DFT results

[r2SCAN+U] Rb2KCoF6 (rubidium potassium cobalt fluoride) (C2/m): convex hull distance ΔE_hull = 0.0 meV atom⁻¹, crystal density = 3.71 g/cm3
[r2SCAN+rVV10] Nb3SI4Br3 (P3m1): convex hull distance ΔE_hull = 0.0 meV atom⁻¹, atomisation energy per atom = 4.02 eV per atom, crystal density = 5.57 g/cm3, ΔE_f with SOC = -0.952 eV per atom
[r2SCAN+rVV10] RbZnI3 (rubidium zinc iodide) (Cmc21): convex hull distance ΔE_hull = 20 meV atom⁻¹, atomisation energy per atom = 2.47 eV per atom, crystal density = 4.33 g/cm3, ΔE_f with SOC = -1.077 eV per atom
[r2SCAN+rVV10] C10H10O2S2 (P21): convex hull distance ΔE_hull = 179 meV atom⁻¹, atomisation energy per atom = 4.85 eV per atom, crystal density = 1.58 g/cm3
[r2SCAN+U] 4H-strontium manganite (P63/mmc): convex hull distance ΔE_hull = 0.0 meV atom⁻¹, crystal density = 5.42 g/cm3
[r²SCAN] LaHf2F11 (Ibam): convex hull distance ΔE_hull = 8 meV atom⁻¹, atomisation energy per atom = 6.07 eV per atom, crystal density = 5.37 g/cm3, ΔE_f with SOC = -4.188 eV per atom
[r2SCAN+rVV10] Ba-Pd-Bi compound Ba3PdBi2 (Pnma): convex hull distance ΔE_hull = 4 meV atom⁻¹, atomisation energy per atom = 3.75 eV per atom, crystal density = 6.95 g/cm3, ΔE_f with SOC = -1.035 eV per atom
[r²SCAN] AgBi2CuO2Se2 (P-4m2): convex hull distance ΔE_hull = 27 meV atom⁻¹, atomisation energy per atom = 3.45 eV per atom, crystal density = 8.86 g/cm3, ΔE_f with SOC = -0.582 eV per atom
[r²SCAN] AgRhF4 (silver rhodium fluoride) (P21/c): convex hull distance ΔE_hull = 4 meV atom⁻¹, atomisation energy per atom = 3.58 eV per atom, crystal density = 6.05 g/cm3
[r2SCAN+rVV10] YCuTe2 (yttrium copper telluride) (P-421m): convex hull distance ΔE_hull = 110 meV atom⁻¹, atomisation energy per atom = 4.34 eV per atom, crystal density = 6.03 g/cm3, ΔE_f with SOC = -0.959 eV per atom
[r2SCAN+rVV10] Na2PbNp3S8 (sodium lead neptunium sulfide) (R3m): convex hull distance ΔE_hull = 100 meV atom⁻¹, atomisation energy per atom = 4.72 eV per atom, crystal density = 5.24 g/cm3, ΔE_f with SOC = -1.503 eV per atom
[r2SCAN+rVV10] BaYAuSe3 (barium yttrium gold selenide) (C2/m): convex hull distance ΔE_hull = 88 meV atom⁻¹, atomisation energy per atom = 4.76 eV per atom, crystal density = 6.75 g/cm3, ΔE_f with SOC = -1.672 eV per atom
[r²SCAN] Cs2NaRuF6 (Fm-3m): convex hull distance ΔE_hull = 0.0 meV atom⁻¹, atomisation energy per atom = 4.05 eV per atom, crystal density = 4.99 g/cm3
[r²SCAN] Na2Ti6O13 (sodium hexatitanate) (C2/m): convex hull distance ΔE_hull = 0.0 meV atom⁻¹, atomisation energy per atom = 6.36 eV per atom, crystal density = 3.51 g/cm3
[r2SCAN+rVV10] Sr2Sn(Se4)(OH)6·6H2O (P-1): convex hull distance ΔE_hull = 0.0 meV atom⁻¹, atomisation energy per atom = 3.83 eV per atom, crystal density = 3.33 g/cm3, ΔE_f with SOC = -1.281 eV per atom
[r2SCAN+rVV10] Tl3UPu3Se8 (thallium uranium plutonium selenide) (R-3m): convex hull distance ΔE_hull = 21 meV atom⁻¹, atomisation energy per atom = 4.46 eV per atom, crystal density = 7.76 g/cm3